Computed values

Within GGA-PBEsol, La3V2O7 (space group I4/mmm) (remark: not the ground state) is found to have a total spin moment of 2.30 μB/formula unit.
Within PBEsol+SOC, CoGa (space group P213) is found to have a total spin moment of 0.42 μB/formula unit.
Rb6As2TeSe3S4 (space group P-1) was studied in HSE06 hybrid DFT, where its magnetic moment equals 0.00 μB/formula unit.
Gd(OH)2Cl (space group Pnma) was studied in r²SCAN+rVV10, where its magnetic moment equals 3.50 μB/formula unit.
GaSeCl (space group P3m1) was studied in HSE06+D3, where its magnetic moment per formula unit equals 0.00 μB.
Within r²SCAN+rVV10, AgSe2O5 (space group C2/c) is found to have a magnetic moment of 0.00 μB per formula unit.
Ca2UN3 (space group Immm) was studied in r2SCAN meta-GGA, where its magnetic moment equals 0.00 μB/formula unit.
Au2In3Sb (space group Cmmm) was studied in r2SCAN meta-GGA, where its total spin moment per formula unit equals 0.00 μB.
Within r2SCAN meta-GGA, LaCoN3 (space group P-1) is found to have a net magnetic moment of 0.00 μB/formula unit.
HoOsIr2B (space group P4/mmm) was studied in r2SCAN meta-GGA (remark: 4f moments left out), where its total magnetic moment per formula unit equals 0.00 μB.
MgNiGa2 (space group Cmcm) was studied in r2SCAN meta-GGA, where its magnetic moment equals 0.00 μB/formula unit.
Within r²SCAN+U, TiNbF6 (space group P-1) is found to have a total spin moment of 3.00 μB/formula unit.
Within r²SCAN+rVV10, U2CN (space group I41/amd) is found to have a total magnetic moment of 2.81 μB per formula unit.
trirutile-type LiV2F6 was studied in r²SCAN+U, where its magnetic moment equals 5.00 μB/formula unit.
Within r²SCAN+U, BaNiO2 (space group Cmcm) is found to have a total magnetic moment of 0.00 μB per formula unit.
TiRu2OsAl2 (space group P-3m1) was studied in r2SCAN meta-GGA, where its magnetic moment per formula unit equals 0.00 μB.
Pa2Co (space group I4/mcm) was studied in r2SCAN meta-GGA, where its magnetic moment per formula unit equals 0.00 μB.
LiTl2EuCl6 (space group P21/c) was studied in r²SCAN+rVV10, where its magnetic moment per formula unit equals 0.00 μB.
Ti2V8O15 (space group C2/c) was studied in r2SCAN meta-GGA, where its total spin moment equals 0.00 μB/formula unit.
YNiWO6 (space group Pna21) was studied in r²SCAN+U, where its total magnetic moment equals 1.00 μB/formula unit.
Within r2SCAN meta-GGA, Sc5Au2Sb (space group I4/mcm) is found to have a net moment per formula unit of 0.00 μB.
Y2Pt3Si (space group Pc) was studied in r2SCAN meta-GGA, where its magnetic moment per formula unit equals 0.00 μB.
La2ZrSe5 (space group Pnma) was studied in r2SCAN meta-GGA, where its total magnetic moment equals 0.00 μB/formula unit.
cubic perovskite TlNiF3 was studied in HSE06 hybrid DFT, where its magnetic moment per formula unit equals 0.00 μB.